Calculated properties

Ca4Ag3Sn in R-3m by r2SCAN → ΔHf -0.43 eV/atom